With PBE0, we obtain for alpha-GeSe [Pnma, no. 62] a cell volume V of 193.7 Å³, a number of atoms in the cell of 8 and a volume per atom of 24.21 Å³. Calculations on Zr$_2$S$_2$SeTe [Pm, no. 6] with r²SCAN+rVV10 yield a cell volume V of 154.7 Å³ and a number of formula units Z of 1. With PBE+D3(BJ), we obtain for HgZn$_2$MgSe$_4$ [Pmm2, no. 25] a cell volume V of 199.3 Å³ and a number of atoms in the cell of 8. Calculations on Sb$_4$Se$_4$I$_3$Cl [Cm, no. 8] with rVV10 yield a cell volume V of 785.4 Å³, a number of formula units Z of 2 and a volume per atom of 32.73 Å³. Calculations on Bi$_2$Ba$_2$O$_5$ [P2$_1$/c, no. 14] with DFT (LDA) yield a cell volume V (18 atoms) of 317.2 Å³. With HSE06+D3, we obtain for SeO$_2$ [Pmc2$_1$, no. 26] a cell volume V of 178.1 Å³ and a number of atoms in the cell of 12. Calculations on RaAuSF [P4/nmm] with DFT-PBEsol yield a cell volume V (8 atoms) of 170.1 Å³. Calculations on ZrAs$_2$ [Pnma, no. 62] with vdW-DF2 yield a cell volume V (Z = 4) of 260.5 Å³. Calculations on MnCsIO$_6$ [P312, no. 149] with DFT-r2SCAN yield a cell volume V of 150.8 Å³, a number of atoms in the cell of 9 and a volume per atom of 16.75 Å³. Calculations on Cu2HgGeS3Te [Cm] with r²SCAN+D3(BJ) yield a cell volume V (16 atoms) of 344.4 Å³. With B3LYP, we obtain for AlCd$_2$AgO$_4$ [I$\bar{4}$2m, no. 121] a cell volume V of 237.6 Å³, a number of formula units Z of 2 and a volume per atom of 14.85 Å³. Calculations on SnSiGe$_2$ [P3m1, no. 156] with DFT-PBE yield a cell volume V of 104.2 Å³ and a number of formula units Z of 1. Calculations on PbPd$_3$ [Pm$\bar{3}$m, no. 221] with rev-vdW-DF2 yield a cell volume V (Z = 1) of 69.62 Å³. Calculations on CsGeBr$_3$ [Pnma, no. 62] with r²SCAN+rVV10+SOC yield a cell volume V (Z = 4) of 666.0 Å³. With GFN1-xTB (tight binding), we obtain for β-AgI [P6$_3$mc, no. 186] a cell volume V (4 atoms) of 143.9 Å³. With DFT-r2SCAN, we obtain for Ga$_3$Al$_3$Sb$_4$As$_2$ [P3m1, no. 156] a cell volume V (Z = 1) of 324.2 Å³. Calculations on InFeO$_3$ [Pnma, no. 62] with r²SCAN+U yield a cell volume V of 217.0 Å³ and a number of formula units Z of 4. Calculations on RuCo2Ni [P-6m2] with SevenNet-l3i5 (machine-learned potential) yield a cell volume V of 47.60 Å³ and a number of formula units Z of 1. Calculations on WHfPa [P3m1, no. 156] with DFT-r2SCAN yield a cell volume V (Z = 1) of 60.66 Å³. Calculations on VNa$_3$S$_3$Se [R3m, no. 160] with DFT-PBEsol yield a cell volume V (hexagonal axes, 24 atoms) of 959.9 Å³. With r²SCAN+rVV10, we obtain for Ta$_{10}$Te$_5$Se$_{13}$ [Cm, no. 8] a cell volume V (56 atoms) of 1255 Å³. With Stillinger-Weber (force field), we obtain for ZnS [P3m1, no. 156] a cell volume V of 395.0 Å³ and a number of formula units Z of 10. Calculations on Pt$_2$Mn [Pnma, no. 62] with MACE-MPA-0 (machine-learned potential) yield a cell volume V (Z = 4) of 182.6 Å³. With DFT-r2SCAN, we obtain for Li2CaMgF6 [I41/acd] a cell volume V of 1810 Å³ and a number of formula units Z of 16. Calculations on HgBaO$_2$ [R$\bar{3}$m, no. 166] with SevenNet-l3i5 (machine-learned potential) yield a cell volume V (hexagonal axes) of 302.5 Å³, a number of atoms in the cell of 12 and a volume per atom of 25.21 Å³. Calculations on Ca$_4$Sr$_2$SeTe$_5$ [C2/m, no. 12] with DFT-PBEsol yield a cell volume V (Z = 2) of 763.6 Å³ and a volume per atom of 31.82 Å³. Calculations on GeSi$_{15}$C$_{16}$ [Pm, no. 6] with r²SCAN+rVV10 yield a cell volume V of 332.8 Å³ and a number of formula units Z of 1. Calculations on MgZn3SeSTe2 [Pm] with DFT-r2SCAN yield a cell volume V of 205.4 Å³ and a number of formula units Z of 1. Calculations on HgAg$_2$ [Immm, no. 71] with r²SCAN+rVV10 yield a cell volume V (6 atoms) of 109.6 Å³. Calculations on Cu$_5$Ba$_2$Si$_4$ [C2/m, no. 12] with DFT-r2SCAN yield a cell volume V of 432.1 Å³, a number of atoms in the cell of 22 and a volume per atom of 19.64 Å³. With DFT-PBEsol, we obtain for cubic perovskite RuBaO$_3$ [Pm$\bar{3}$m, no. 221] a cell volume V of 62.62 Å³, a number of formula units Z of 1 and a volume per atom of 12.52 Å³. Calculations on SbGaF6 [R-3] with DFT-PBEsol yield a cell volume V (hexagonal axes) of 351.8 Å³ and a number of atoms in the cell of 24.